DFT results

ScSn5 (space group Cmmm) | r2SCAN | volume-normalized absorption cross section of a small nanosphere in water (400–700 nm): 9.2 μm²/μm³ | volume-normalized absorption cross section of a small nanosphere in water (700–1350 nm): 2.1 μm²/μm³
monoclinic Na2ZnO2 (space group P21/c) | r2SCAN | B/G: 2.07 | P-wave velocity VP: 5.50 km/s | shear wave velocity: 2.98 km/s | vm: 3.33 km/s | Debye characteristic temperature: 422 K | κph,min: 1.2 W m-1 K-1
PbOs2O2Cl6 (space group Immm) | HSE06 | max abs(m) in Os atomic spheres: 0.61 μ_B
monoclinic Rb2UI2Br4 (space group C2/m) | r2SCAN+U | calculated band-gap energy: 1.61 eV